DFT results

Compound	Space group	Theory	Result
La3Al2Si2	C2/m	r2SCAN	volume of the unit cell 352.7 Å³; number of formula units Z 2
Co4Zn4Sn2SiGe	Imm2	r2SCAN	unit-cell volume 368.9 Å³; number of atoms in the cell 24; volume per atom 15.37 Å³
Mn2ZnCoGe2	P-6m2	PBEsol	conventional cell volume 75.44 Å³; number of formula units Z 1
Hf2Ir5Cu	I4/mmm	PBE	volume of the unit cell (16 atoms) 247.2 Å³; volume per atom 15.45 Å³
Nb15IrC8	Cm	PBEsol	unit-cell volume (48 atoms) 653.8 Å³
CsZr6B3Te6	P-31m	r2SCAN+rVV10	unit-cell volume 443.2 Å³; number of atoms in the cell 16; volume per atom 27.70 Å³
Mn2CoPtN	P4/mmm	r2SCAN	unit cell volume 60.00 Å³; number of atoms in the cell 5; volume per atom 12.00 Å³
Li3CaCuTe3	P2_1/m	r2SCAN+rVV10	unit-cell volume 379.8 Å³; number of formula units Z 2